Compound & Space group & Method & Result \\
\hline
jadarite (NaLiHSiB3O8) & - & PBE+D3 & cell volume 596.4 Å³; number of formula units Z 4 \\
Pb2Zn2SeSTe2 & Pm, monoclinic & hybrid DFT (HSE06) & cell volume (8 atoms) 232.7 Å³; volume per atom 29.09 Å³ \\
LiZnPS4 & I-4, tetragonal & PET-MAD-S 1.6+D3(BJ) (machine-learned potential) & unit cell volume (Z = 2) 291.0 Å³; volume per atom 20.78 Å³ \\
LuCoSi & Pnma, orthorhombic & DFT (r2SCAN) & volume of the unit cell (12 atoms) 188.4 Å³ \\
PtMgIn & F-43m & DFT (LDA) & cell volume (Z = 4) 243.4 Å³; volume per atom 20.29 Å³ \\
CrFeNi2 & Pmmm, orthorhombic & SevenNet-l3i5 (machine-learned potential) & cell volume 44.24 Å³; number of atoms in the cell 4; volume per atom 11.06 Å³ \\
CuZnO2 & P3m1, trigonal & DFT (r2SCAN) & cell volume 46.16 Å³; number of formula units Z 1 \\
MnBr2·2H2O & C2/m, monoclinic & r2SCAN+U+rVV10 & volume of the conventional unit cell 258.5 Å³; number of formula units Z 2 \\
SrZrF6 & P312, trigonal & DFT (r2SCAN) & unit cell volume 145.7 Å³; number of formula units Z 1; volume per atom 18.21 Å³ \\
TiCu3Au2 & Cmce, orthorhombic & DFT (r2SCAN) & cell volume V 1359 Å³; number of formula units Z 16 \\
Mg2ZrNi4Ge & P4/mmm, tetragonal & DFT (r2SCAN) & unit cell volume (8 atoms) 111.0 Å³; volume per atom 13.88 Å³ \\
MgTi2C & R3m, rhombohedral & rMS-RPBEl & cell volume V (hexagonal axes, Z = 3) 188.6 Å³; volume per atom 15.72 Å³ \\
Y2Ga3ScN6 & C2, monoclinic & DFT (r2SCAN) & cell volume 279.4 Å³; number of atoms in the cell 24 \\
double perovskite Cs2AgInBr6 & - & DFT-PBE & cell volume V 1409 Å³; number of atoms in the cell 40 \\
ordered ScMg0.5Zn2.5 & Amm2, orthorhombic & DFT (r2SCAN) & unit cell volume (16 atoms) 271.0 Å³ \\
In3Si2Bi2 & C2/m, monoclinic & DFT (LDA) & unit cell volume (14 atoms) 359.2 Å³ \\
InGa2Al2P3Sb2 & Cm, monoclinic & DFT (r2SCAN) & unit-cell volume 489.5 Å³; number of atoms in the cell 20 \\
MgY3Sn2 & P4/mmm, tetragonal & DFT (r2SCAN) & unit-cell volume 161.5 Å³; number of atoms in the cell 6; volume per atom 26.91 Å³ \\
hcp Ru & - & DFT (LDA) & cell volume 26.03 Å³; number of atoms in the cell 2 \\
MoCr3 & Cmmm, orthorhombic & SevenNet-l3i5 (machine-learned potential) & conventional cell volume 102.5 Å³; number of atoms in the cell 8 \\
Nb2Co & I4/mcm, tetragonal & DFT (r2SCAN) & volume of the conventional unit cell 184.8 Å³; number of formula units Z 4; volume per atom 15.40 Å³ \\
Hf3Zr2S5Te5 & P3m1, trigonal & PBE+D3(BJ) & unit cell volume 376.6 Å³; number of formula units Z 1 \\
Y4PdZn2Al & R-3m, rhombohedral & DFT-PBEsol & unit cell volume (hexagonal axes, 24 atoms) 522.0 Å³ \\
Ca2AgInSe4 & I-42m, tetragonal & DFT (LDA) & conventional cell volume (Z = 2) 475.6 Å³ \\